Computed values

| compound | space group | functional | result |
|---|---|---|---|
| chalcostibite copper antimony disulfide | Pnma, orthorhombic | HSE06+D3 | unit-cell volume 326.7 Å³; number of atoms in the cell 16 |
| Na4MgTe2Br2 | I4/mmm | PBE | conventional cell volume (18 atoms) 505.0 Å³ |
| orthorhombic Sc₃CoC₄ | Immm, orthorhombic | PBEsol | unit-cell volume (Z = 2) 172.5 Å³; volume per atom 10.78 Å³ |
| triclinic NaAuHPS₄ | P1, triclinic | optPBE-vdW | conventional cell volume (8 atoms) 185.9 Å³; volume per atom 23.24 Å³ |
| Ag2Zn2Al | C2/c | r2SCAN | unit cell volume 311.2 Å³; number of formula units Z 4; volume per atom 15.56 Å³ |
| orthorhombic ScAl₂N₃ | Imm2, orthorhombic | PET-OMAD-S (machine-learned potential) | unit cell volume (Z = 2) 139.5 Å³ |
| Sc6Lu2InS3 | C2/m | r²SCAN+rVV10 | cell volume V (Z = 2) 524.3 Å³ |
| cubic indium phosphide | F4̄3m, cubic | PET-OMat-S (machine-learned potential) | unit-cell volume (Z = 4) 211.6 Å³; volume per atom 26.45 Å³ |
| Heusler Co₂VGa | - | r2SCAN | conventional cell volume 187.0 Å³; number of atoms in the cell 16 |
| tetragonal Hf₂TaMo₃ | P4mm, tetragonal | PET-OMat-S (machine-learned potential) | conventional cell volume 107.6 Å³; number of atoms in the cell 6; volume per atom 17.93 Å³ |
| triclinic BiSbS₂Br₂ | P1̄, triclinic | HSE06+D3(BJ) | unit cell volume (12 atoms) 311.3 Å³ |
| trigonal MgAu₂ZnAl | P3m1, trigonal | LDA | cell volume (Z = 1) 86.93 Å³; volume per atom 17.39 Å³ |
| orthorhombic VTiSi₄ | F222, orthorhombic | PET-OMat-S (machine-learned potential) | volume of the conventional unit cell (24 atoms) 323.2 Å³; volume per atom 13.46 Å³ |
| Ba2ZrTiO6 | Fm-3m | rigid-ion Morse (force field) | unit cell volume 548.4 Å³; number of formula units Z 4 |
| Ba2SrCaSe3S | P1 | SevenNet-l3i5 (machine-learned potential) | volume of the conventional unit cell 514.3 Å³; number of formula units Z 2 |
| EuCuAs | I41md | r2SCAN | unit cell volume 251.2 Å³; number of atoms in the cell 12; volume per atom 20.93 Å³ |
| tetragonal RuO₂ (ruthenium(IV) oxide) | I4₁/amd, tetragonal | GFN1-xTB (tight binding) | volume of the unit cell (12 atoms) 146.2 Å³ |
| tetragonal Ti₂W₇N₁₀ | I4/mmm, tetragonal | r2SCAN | unit cell volume 418.4 Å³; number of atoms in the cell 38 |
| trigonal CdTi₉S₁₆ | P3̄m1, trigonal | r2SCAN | unit-cell volume 500.2 Å³; number of atoms in the cell 26 |
| In2AlN3 | I-4m2 | PBE+D3 | unit-cell volume 168.1 Å³; number of atoms in the cell 12; volume per atom 14.01 Å³ |
| Mg3Pd20Si6 | I4/mmm | r2SCAN | unit-cell volume 897.8 Å³; number of atoms in the cell 58 |
| monoclinic Ca₅Pd₂ | C2/c, monoclinic | r2SCAN | volume of the unit cell (28 atoms) 842.5 Å³ |
| monoclinic PdZr₂Te₄ | C2/m, monoclinic | r²SCAN+rVV10 | cell volume (Z = 2) 368.1 Å³ |
| cubic AgF₂ (silver(II) fluoride) | Pa3̄, cubic | PBE | cell volume (Z = 4) 168.1 Å³; volume per atom 14.01 Å³ |
| rhombohedral CsRbO | R3̄m, rhombohedral | r2SCAN | unit cell volume (hexagonal axes, 18 atoms) 549.4 Å³; volume per atom 30.52 Å³ |
| monoclinic H₂PbCo₂As₂O₁₀ | C2/m, monoclinic | PET-OMat-S (machine-learned potential) | unit cell volume 385.9 Å³; number of formula units Z 2 |
| trigonal BaMg₂Bi₂ | P3̄m1, trigonal | r2SCAN | cell volume V 171.6 Å³; number of atoms in the cell 5 |
| hexagonal Rh₂B₃ | P6₃/mmc, hexagonal | r2SCAN | unit cell volume (Z = 2) 97.40 Å³ |
| orthorhombic InGaPSb | P222₁, orthorhombic | PBEsol | unit-cell volume 214.7 Å³; number of formula units Z 2; volume per atom 26.84 Å³ |
| PaCoGeH2 | P-6m2 | r²SCAN+rVV10 | conventional cell volume (Z = 1) 58.40 Å³; volume per atom 11.68 Å³ |
| tetragonal Mg₄P₂O | I4/mmm, tetragonal | r2SCAN | unit cell volume (14 atoms) 216.7 Å³ |
| Na2Ag2CaCl6 | C2/m | r²SCAN+rVV10 | unit-cell volume (22 atoms) 509.5 Å³ |